crystal & symmetry & theory & result \\
\hline
Ag$_{2}$S$_{6}$Sc$_{2}$Ti & P-31m & r²SCAN & m$_{e}$* (DOS) 1.8 m0; CB effective density of states at room temperature 6e+19 cm^-3; energy offset of the second conduction band from the first 0.29 eV; effective mass of holes 0.43 m0; hole DOS mass m$_{dh}$ 0.85 m0; effective density of states in the valence band at room temperature 2e+19 cm^-3 \\
NaS$_{3}$SbZn & P2$_{1}$/m & r2SCAN+rVV10 & m$_{e}$* (DOS) 0.65 m0; CB effective density of states at room temperature 1.3e+19 cm^-3; energy offset of the second conduction band from the first 0.52 eV; effective mass of holes 1.3 m0; hole DOS mass m$_{dh}$ 2.5 m0; effective density of states in the valence band at room temperature 1e+20 cm^-3 \\
Ag$_{2}$AsBiS$_{4}$ & Imma & r²SCAN & m$_{e}$* (DOS) 0.75 m0; CB effective density of states at room temperature 1.6e+19 cm^-3; energy offset of the second conduction band from the first 0.06 eV; effective mass of holes 0.36 m0; hole DOS mass m$_{dh}$ 0.64 m0; effective density of states in the valence band at room temperature 1.3e+19 cm^-3 \\
NpO$_{6}$RhSr & P-31c & r²SCAN & m$_{e}$* (DOS) 19 m0; CB effective density of states at room temperature 2.1e+21 cm^-3; energy offset of the second conduction band from the first 0.00 eV; effective mass of holes 2.8 m0; hole DOS mass m$_{dh}$ 4.3 m0; effective density of states in the valence band at room temperature 2.3e+20 cm^-3 \\
AuH$_{3}$K$_{2}$ & C2/c & r²SCAN & m$_{e}$* (DOS) 0.54 m0; CB effective density of states at room temperature 9.9e+18 cm^-3; energy offset of the second conduction band from the first 1.68 eV; effective mass of holes 2.3 m0; hole DOS mass m$_{dh}$ 4.4 m0; effective density of states in the valence band at room temperature 2.3e+20 cm^-3 \\
KCaInCl6 & P-31c & r2SCAN+rVV10 & m$_{e}$* (DOS) 1.0 m0; CB effective density of states at room temperature 2.6e+19 cm^-3; energy offset of the second conduction band from the first 0.06 eV; effective mass of holes 12 m0; hole DOS mass m$_{dh}$ 20 m0; effective density of states in the valence band at room temperature 2.3e+21 cm^-3 \\
Br$_{6}$CsHRu & P-1 & r2SCAN+rVV10 & m$_{e}$* (DOS) 9.7 m0; CB effective density of states at room temperature 7.6e+20 cm^-3; energy offset of the next same-spin conduction band 0.13 eV; effective mass of holes 6.9 m0; hole DOS mass m$_{dh}$ 6.0 m0; effective density of states in the valence band at room temperature 3.7e+20 cm^-3 \\
CaH$_{6}$LiRh & F-43m & r²SCAN & m$_{e}$* (DOS) 1.1 m0; CB effective density of states at room temperature 2.8e+19 cm^-3; energy offset of the second conduction band from the first 3.16 eV; effective mass of holes 1.8 m0; hole DOS mass m$_{dh}$ 15 m0; effective density of states in the valence band at room temperature 1.4e+21 cm^-3 \\
Ag$_{2}$PRbSe$_{4}$ & I222 & r2SCAN+rVV10 & m$_{e}$* (DOS) 0.82 m0; CB effective density of states at room temperature 1.9e+19 cm^-3; energy offset of the second conduction band from the first 1.35 eV; effective mass of holes 0.40 m0; hole DOS mass m$_{dh}$ 0.39 m0; effective density of states in the valence band at room temperature 6.1e+18 cm^-3 \\
InPd$_{2}$SbTi$_{2}$ & I-42d & r²SCAN & m$_{e}$* (DOS) 2.3 m0; CB effective density of states at room temperature 8.6e+19 cm^-3; energy offset of the second conduction band from the first 0.00 eV; effective mass of holes 1.5 m0; hole DOS mass m$_{dh}$ 4.5 m0; effective density of states in the valence band at room temperature 2.4e+20 cm^-3 \\
RbH$_{2}$PO$_{4}$·H$_{2}$O & P2$_{1}$/c & r²SCAN & m$_{e}$* (DOS) 0.51 m0; CB effective density of states at room temperature 9e+18 cm^-3; energy offset of the second conduction band from the first 1.85 eV; effective mass of holes 44 m0; hole DOS mass m$_{dh}$ 20 m0; effective density of states in the valence band at room temperature 2.3e+21 cm^-3 \\
OTi & P1 & r2SCAN+U & m$_{e}$* (DOS) 1.1 m0; CB effective density of states at room temperature 3e+19 cm^-3; energy offset of the next same-spin conduction band 0.57 eV; separation between E$_{c}$↑ and E$_{c}$↓ 0.23 eV; effective mass of holes 3.7 m0; hole DOS mass m$_{dh}$ 2.9 m0 \\
B$_{2}$S$_{4}$Sn & P2$_{1}$/c & r²SCAN & m$_{e}$* (DOS) 0.81 m0; CB effective density of states at room temperature 1.8e+19 cm^-3; energy offset of the second conduction band from the first 0.14 eV; effective mass of holes 1.4 m0; hole DOS mass m$_{dh}$ 3.1 m0; effective density of states in the valence band at room temperature 1.4e+20 cm^-3 \\
NiO$_{8}$Pu$_{2}$ & C2/m & r²SCAN & m$_{e}$* (DOS) 1.3 m0; CB effective density of states at room temperature 3.5e+19 cm^-3; energy offset of the next same-spin conduction band 0.24 eV; separation between E$_{c}$↑ and E$_{c}$↓ 0.52 eV; effective mass of holes 2.6 m0; hole DOS mass m$_{dh}$ 1.7 m0 \\
Ba$_{3}$Mn$_{2}$NbO$_{9}$ & C2/m & r2SCAN+U & m$_{e}$* (DOS) 2.8 m0; CB effective density of states at room temperature 1.2e+20 cm^-3; energy offset of the next same-spin conduction band 0.10 eV; effective mass of holes 0.49 m0; hole DOS mass m$_{dh}$ 1.6 m0; effective density of states in the valence band at room temperature 5.3e+19 cm^-3 \\
C$_{15}$H$_{12}$ClN$_{5}$O & P2$_{1}$ & r2SCAN+rVV10 & m$_{e}$* (DOS) 3.7 m0; CB effective density of states at room temperature 1.8e+20 cm^-3; energy offset of the second conduction band from the first 0.00 eV; effective mass of holes 6.6 m0; hole DOS mass m$_{dh}$ 7.4 m0; effective density of states in the valence band at room temperature 5.1e+20 cm^-3 \\